Within r²SCAN, Cu2ZnSiSeS3 in Cm is found to have a dimensionless Fröhlich hole–LO-phonon coupling strength of 0.66 and a Fröhlich α for electrons of 0.33.

Within r²SCAN, In₄AsP₃ in Amm2 is found to have a dimensionless Fröhlich hole–LO-phonon coupling strength of 0.27 and a Fröhlich α for electrons of 0.10.